Simulation summary

amorphous Al2O3, Tl on Al's site by HSE06 hybrid DFT (remark: this method missed its lab check; a learned potential made the glass) => site-to-site standard deviation of the vertical transition level (0 → -1) relative to the valence band maximum 0.42 eV, site-to-site standard deviation of the vertical transition level (-1 → 0) relative to the valence band maximum 0.32 eV, site-to-site standard deviation of the vertical transition level (-1 → -2) relative to the valence band maximum 0.38 eV, site-to-site standard deviation of the vertical transition level (-2 → -1) relative to the valence band maximum 0.43 eV
amorphous Al$_{3}$NO$_{3}$, Au at the Al position (Au$_{\mathrm{Al}}$) by HSE06 hybrid DFT (remark: this method missed its lab check in oxides; a learned potential made the glass; only 3 of 6 sites gave a value) => site-to-site standard deviation of the vertical transition level (+1 → 0) relative to the valence band maximum 0.25 eV
amorphous TiO$_{2}$, Bi at the Ti position (Bi$_{\mathrm{Ti}}$) by HSE06 hybrid DFT (remark: this method missed its lab check; a learned potential made the glass) => site-to-site standard deviation of the vertical transition level (+1 → 0) relative to the valence band maximum 0.25 eV, site-to-site standard deviation of the vertical transition level (0 → +1) relative to the valence band maximum 0.27 eV, site-to-site standard deviation of the vertical transition level (0 → -1) relative to the valence band maximum 0.27 eV, site-to-site standard deviation of the vertical transition level (-1 → 0) relative to the valence band maximum 0.22 eV
amorphous Hf2Si2O5N2, interstitial N by HSE06 hybrid DFT (remark: this method missed its lab check in oxides; a learned potential made the glass) => site-to-site standard deviation of the vertical transition level (+1 → 0) relative to the valence band maximum 0.55 eV, site-to-site standard deviation of the vertical transition level (0 → +1) relative to the valence band maximum 0.18 eV, site-to-site standard deviation of the vertical transition level (0 → -1) relative to the valence band maximum 0.79 eV, site-to-site standard deviation of the vertical transition level (-1 → 0) relative to the valence band maximum 0.48 eV, site-to-site standard deviation of the vertical transition level (-2 → -3) relative to the valence band maximum 0.35 eV, site-to-site standard deviation of the vertical transition level (-3 → -2) relative to the valence band maximum 0.36 eV